First-principles data

formula	symmetry	theory	result
tetragonal CaPt2GaGe	P4/nmm, no. 129	r²SCAN	Drude plasma frequency 4.92 eV; square root of the mean-square Fermi velocity 5.62 ×10⁵ m/s; product of electrical resistivity ρ and carrier mean free path λ 12.0 ×10⁻¹⁶ Ω m²; minimum plasma energy ħω_p 3.59 eV; Drude plasma energy (maximum over directions) 5.46 eV; resistivity–mean free path product along the best axis 9.41 ×10⁻¹⁶ Ω m²
monoclinic Ca2YRhO6	P2_1/c, no. 14	r²SCAN	Drude plasma frequency 1.42 eV; square root of the mean-square Fermi velocity 1.58 ×10⁵ m/s; product of electrical resistivity ρ and carrier mean free path λ 42.2 ×10⁻¹⁶ Ω m²; minimum plasma energy ħω_p 1.27 eV; Drude plasma energy (maximum over directions) 1.52 eV; resistivity–mean free path product along the best axis 37.2 ×10⁻¹⁶ Ω m²
orthorhombic La3Rh2Ag2Si4	Immm, no. 71	r²SCAN	Drude plasma frequency 3.10 eV; square root of the mean-square Fermi velocity 3.61 ×10⁵ m/s; product of electrical resistivity ρ and carrier mean free path λ 20.0 ×10⁻¹⁶ Ω m²; minimum plasma energy ħω_p 2.94 eV; Drude plasma energy (maximum over directions) 3.35 eV; resistivity–mean free path product along the best axis 16.3 ×10⁻¹⁶ Ω m²
monoclinic CaCo3As2	C2/m, no. 12	r²SCAN	Drude plasma frequency 2.60 eV; square root of the mean-square Fermi velocity 2.85 ×10⁵ m/s; product of electrical resistivity ρ and carrier mean free path λ 26.1 ×10⁻¹⁶ Ω m²; minimum plasma energy ħω_p 1.85 eV; Drude plasma energy (maximum over directions) 3.48 eV; resistivity–mean free path product along the best axis 15.9 ×10⁻¹⁶ Ω m²
orthorhombic Ti3Ta2B6	Cmmm, no. 65	r²SCAN	Drude plasma frequency 4.30 eV; square root of the mean-square Fermi velocity 5.04 ×10⁵ m/s; product of electrical resistivity ρ and carrier mean free path λ 14.3 ×10⁻¹⁶ Ω m²; minimum plasma energy ħω_p 3.18 eV; Drude plasma energy (maximum over directions) 5.53 eV; resistivity–mean free path product along the best axis 8.79 ×10⁻¹⁶ Ω m²
tetragonal LaRhCuAl2	P4/nmm, no. 129	r²SCAN	Drude plasma frequency 3.88 eV; square root of the mean-square Fermi velocity 4.59 ×10⁵ m/s; product of electrical resistivity ρ and carrier mean free path λ 16.6 ×10⁻¹⁶ Ω m²; minimum plasma energy ħω_p 3.38 eV; Drude plasma energy (maximum over directions) 4.10 eV; resistivity–mean free path product along the best axis 14.7 ×10⁻¹⁶ Ω m²
cubic PdPtCuGa	F-43m, no. 216	r²SCAN	Drude plasma frequency 6.97 eV; square root of the mean-square Fermi velocity 8.02 ×10⁵ m/s; product of electrical resistivity ρ and carrier mean free path λ 8.73 ×10⁻¹⁶ Ω m²
Sr2Mg12Ag5	R-3m	r²SCAN	Drude plasma frequency 4.08 eV; square root of the mean-square Fermi velocity 6.00 ×10⁵ m/s; product of electrical resistivity ρ and carrier mean free path λ 19.2 ×10⁻¹⁶ Ω m²; minimum plasma energy ħω_p 3.93 eV; Drude plasma energy (maximum over directions) 4.36 eV; resistivity–mean free path product along the best axis 17.8 ×10⁻¹⁶ Ω m²
tetragonal Zr2Cd	I4/mmm, no. 139	r²SCAN	Drude plasma frequency 4.15 eV; square root of the mean-square Fermi velocity 4.11 ×10⁵ m/s; product of electrical resistivity ρ and carrier mean free path λ 13.2 ×10⁻¹⁶ Ω m²; minimum plasma energy ħω_p 3.93 eV; Drude plasma energy (maximum over directions) 4.26 eV; resistivity–mean free path product along the best axis 11.6 ×10⁻¹⁶ Ω m²
tetragonal LaMgCuSn2	I-4m2, no. 119	r²SCAN	Drude plasma frequency 3.24 eV; square root of the mean-square Fermi velocity 3.98 ×10⁵ m/s; product of electrical resistivity ρ and carrier mean free path λ 21.2 ×10⁻¹⁶ Ω m²; minimum plasma energy ħω_p 2.85 eV; Drude plasma energy (maximum over directions) 3.89 eV; resistivity–mean free path product along the best axis 13.9 ×10⁻¹⁶ Ω m²
orthorhombic Ta3Nb2B6	Cmmm, no. 65	r²SCAN	Drude plasma frequency 5.10 eV; square root of the mean-square Fermi velocity 6.75 ×10⁵ m/s; product of electrical resistivity ρ and carrier mean free path λ 13.2 ×10⁻¹⁶ Ω m²; minimum plasma energy ħω_p 4.84 eV; Drude plasma energy (maximum over directions) 5.33 eV; resistivity–mean free path product along the best axis 12.2 ×10⁻¹⁶ Ω m²
Hf4O	Cmce	r²SCAN	Drude plasma frequency 3.15 eV; square root of the mean-square Fermi velocity 4.00 ×10⁵ m/s; product of electrical resistivity ρ and carrier mean free path λ 20.4 ×10⁻¹⁶ Ω m²; minimum plasma energy ħω_p 2.39 eV; Drude plasma energy (maximum over directions) 4.00 eV; resistivity–mean free path product along the best axis 12.9 ×10⁻¹⁶ Ω m²